Simulation summary

| formula | space group | experiment | theory | longitudinal wave speed c_L in a polycrystal [km/s] | polycrystalline transverse sound velocity [km/s] | Debye temperature derived from elastic moduli [K] |
|---|---|---|---|---|---|---|
| TiV₅Pt₂ | P-4m2 | - | HSE06 | 6.219 | 3.465 | 478.4 |
| FeCoPtAu₅ | Pmm2 | - | PBEsol | 3.747 | 1.562 | 211.3 |
| Sc₃GeN | Pm-3m | - | PET-OMat-S (machine-learned potential) | 6.731 | 3.967 | 511.8 |
| fluorite CdF₂ | Fm-3m | longitudinal speed of sound = 4.829 km/s (fluorite, 295 K, Hill average of single-crystal constants, ultrasonic pulse), transverse speed of sound = 2.274 km/s (fluorite, 295 K, Hill average of single-crystal constants, ultrasonic pulse), Debye temperature = 317 K (CaF2 type, 298 K, diffraction, X-ray Debye-Waller factors) | PET-OMAD-S (machine-learned potential) | 4.748 | 2.111 | 301.2 |